Simulation summary

fully quasi-harmonic phonons in HSE06 (with r2SCAN's k-mesh correction) predicts that tetragonal Cu8Ge (I4/mmm, #139) has an average linear thermal expansion coefficient at 300 K (HSE06, full QHA) of 21.9 10⁻⁶/K.